{"compound": "Ta₃S₂", "space_group": "Aem2, No. 39", "method": "DFT-r2SCAN", "cell volume (Z = 8) [Å³]": 733.2}
{"compound": "Np₂Ir₃Al", "space_group": "P6₃/mmc, No. 194", "method": "DFT-r2SCAN", "cell volume [Å³]": 214.3, "number of atoms in the cell": 12}
{"compound": "Cd2TeS", "space_group": "P-4m2", "method": "DFT-PBEsol", "cell volume [Å³]": 117.0, "number of formula units Z": 1, "volume per atom [Å³]": 29.24}
{"compound": "ZnSeO₃", "space_group": "Pnma, No. 62", "method": "DFT-HSE06", "cell volume [Å³]": 231.6, "number of formula units Z": 4}